Formula	Symmetry	Functional	Nearest neighbours (Ni–Ni) [Å]	Nearest neighbours (Ni–Ga) [Å]	Nearest neighbours (Y–Ni) [Å]
GaNi2Y2	C2/c, monoclinic	DFT-r2SCAN	2.43	2.53	2.83